First-principles data

1. Ca$_2$LaSbN (P4/mmm): DFT-r2SCAN number of 5p electrons per antimony atom in filled states 4.3, centre of gravity of the occupied Sb 5p states with respect to the Fermi energy -3.34 eV, number of 2p electrons per nitrogen atom in filled states 4.5, centre of gravity of the occupied N 2p states with respect to the Fermi energy -3.49 eV
2. Ba$_4$IrO$_6$ (R$\bar{3}$c): DFT-r2SCAN average linear thermal expansion coefficient at 300 K 11.9 10⁻⁶/K, average linear thermal expansion coefficient between 300 and 1000 K 12.7 10⁻⁶/K, fully quasi-harmonic thermal expansion coefficient at 300 K 12.7 10⁻⁶/K, mode-averaged Grüneisen parameter ⟨γ⟩ at T = 300 K 1.46, thermal pressure coefficient γ$_V$ at 300 K 3.0 MPa/K, relative volume increase due to zero-point motion 0.57 % of volume
3. P2$_1$/m MoTe$_2$(001)/F$\bar{4}$3m InAs(110): r²SCAN+rVV10 closest atomic contact across the interface 3.57 angstrom, dipole potential step across the interface -0.0619 eV
4. Nb$_3$V$_8$Au (P3m1): DFT-r2SCAN D(E$_F$) with spin-orbit interaction 1.00 per eV per atom